Within r²SCAN, Hf3SnN2 (space group P63/mmc, No. 194) is found to have a N(EF) of 0.24 per eV per atom.

Within r²SCAN, NiCr2S4 (space group Fd-3m, No. 227) is found to have a N(EF) of 0.62 per eV per atom.

Ho4RhCd (space group F-43m, No. 216) was studied in r²SCAN, where its N(EF) equals 0.80 per eV per atom.

Nb3ZnN (space group Cmcm, No. 63) was studied in r²SCAN, where its N(EF) equals 0.44 per eV per atom.

Hf3Mo2Ga3 (space group P63/mcm) was studied in r²SCAN, where its N(EF) equals 0.36 per eV per atom.

Cr2MnC2 (space group Cmcm) was studied in r²SCAN, where its N(EF) equals 0.56 per eV per atom.

SrAgZn2Al (space group Imm2) was studied in r²SCAN, where its N(EF) equals 0.49 per eV per atom.

Within r2SCAN+rVV10, Li4Ba3Sb4 (space group Immm) is found to have a N(EF) of 0.065 per eV per atom.

SrCaAuZn (space group Amm2) was studied in r²SCAN, where its N(EF) equals 0.61 per eV per atom.

Within r²SCAN, BaYSi2 (space group Cmcm) is found to have a N(EF) of 0.14 per eV per atom.

AuGeSi (space group Amm2, No. 38) was studied in r²SCAN, where its N(EF) equals 0.16 per eV per atom.

BiMgO3 (space group Pnma, No. 62) was studied in r²SCAN, where its N(EF) equals 0.24 per eV per atom.